SrCa2LaRh (P4/mmm) by PBEsol+DMFT -> γ_el 9.535 mJ/(mol K²)
Zn4In2Ga5 (C2/m) by r2SCAN -> energy above the hull (EAH) 62 meV/atom, crystal binding energy relative to isolated atoms 2.20 eV atom⁻¹, Fermi-level density of states 0.35 per eV per atom, band-structure Sommerfeld coefficient γ_band 9.0 mJ/(mol K²), ρ_calc 6.68 g cm⁻³
Ca2GaAl2 (C2/m) by r2SCAN -> energy above the hull (EAH) 47 meV/atom, crystal binding energy relative to isolated atoms 3.22 eV atom⁻¹, Fermi-level density of states 0.36 per eV per atom, band-structure Sommerfeld coefficient γ_band 4.30 mJ/(mol K²), ρ_calc 2.81 g cm⁻³
HfNbSi2C4 (P3m1) by PBEsol+DMFT -> γ_el 8.536 mJ/(mol K²)
MgTa3Fe8 (P3m1) by r2SCAN -> energy above the hull (EAH) 41 meV/atom, crystal binding energy relative to isolated atoms 5.26 eV atom⁻¹, Fermi-level density of states 0.70 per eV per atom, band-structure Sommerfeld coefficient γ_band 19.7 mJ/(mol K²), ρ_calc 10.45 g cm⁻³, formation energy E_f calculated with spin–orbit coupling (SOC) -0.025 eV atom⁻¹
CdZnSi2As4 (I-4) by r2SCAN -> phonon entropy at 50 K 30.4 J/(mol K), phonon entropy at 100 K 86.4 J/(mol K), phonon entropy at 200 K 181.6 J/(mol K), phonon entropy at 298 K 250.4 J/(mol K), phonon entropy at 600 K 382.4 J/(mol K), phonon entropy at 1000 K 483.2 J/(mol K)
LaFeSi3 (I4mm) by PBEsol+DMFT -> γ_el 5.950 mJ/(mol K²)
GdCrTeO6 (P-31c) by r2SCAN+U -> phonon entropy at 50 K 9.9 J/(mol K), phonon entropy at 100 K 38.7 J/(mol K), phonon entropy at 200 K 101.7 J/(mol K), phonon entropy at 298 K 159.3 J/(mol K), phonon entropy at 600 K 290.7 J/(mol K), phonon entropy at 1000 K 399.6 J/(mol K)
V7Si (I4/mmm) by r2SCAN -> crystal binding energy relative to isolated atoms 4.87 eV atom⁻¹, Fermi-level density of states 1.35 per eV per atom, band-structure Sommerfeld coefficient γ_band 25.36 mJ/(mol K²), ρ_calc 6.09 g cm⁻³
La3Co3Sn (P6_3/m) by r2SCAN -> energy above the hull (EAH) 146 meV/atom, crystal binding energy relative to isolated atoms 4.38 eV atom⁻¹, Fermi-level density of states 0.73 per eV per atom, band-structure Sommerfeld coefficient γ_band 11.97 mJ/(mol K²), ρ_calc 6.80 g cm⁻³, formation energy E_f calculated with spin–orbit coupling (SOC) -0.206 eV atom⁻¹
YInO3 (P63cm) by r2SCAN -> phonon entropy at 50 K 6.0 J/(mol K), phonon entropy at 100 K 24.5 J/(mol K), phonon entropy at 200 K 67.0 J/(mol K), phonon entropy at 298 K 103.0 J/(mol K), phonon entropy at 600 K 180.5 J/(mol K), phonon entropy at 1000 K 241.5 J/(mol K)
non-crystalline Co-Fe-B (33 at.% Fe and 15 at.% B, balance Co) by r2SCAN (remark: a learned potential made the glass) -> phonon entropy S_ph (T = 300 K) 3.19 k_B per atom, ZPE 45.5 meV/atom
Y3ONS2 (C2/m) by r2SCAN -> phonon entropy at 50 K 10.5 J/(mol K), phonon entropy at 100 K 43.4 J/(mol K), phonon entropy at 200 K 114.1 J/(mol K), phonon entropy at 298 K 169.4 J/(mol K), phonon entropy at 600 K 281.4 J/(mol K), phonon entropy at 1000 K 368.2 J/(mol K)
KNa11Al4F24 (R3) by a learned potential, harmonic, at constant volume, without any electrons' part, on a structure that the potential relaxed and DFT didn't -> MLIP harmonic C_V(298 K) 828 J/(mol K)
La3Sb2Se (Immm) by r2SCAN+rVV10 -> energy above the hull (EAH) 0.0 meV/atom, crystal binding energy relative to isolated atoms 5.28 eV atom⁻¹, Fermi-level density of states 0.34 per eV per atom, band-structure Sommerfeld coefficient γ_band 4.86 mJ/(mol K²), ρ_calc 6.28 g cm⁻³, formation energy E_f calculated with spin–orbit coupling (SOC) -1.785 eV atom⁻¹
glassy Zn-Ge-Mg-Ga-O (cation ratio Zn:Ge:Mg:Ga = 54:30:9:7) by r2SCAN+rVV10 (remark: a learned potential made the glass) -> phonon entropy S_ph (T = 300 K) 2.51 k_B per atom, ZPE 67.7 meV/atom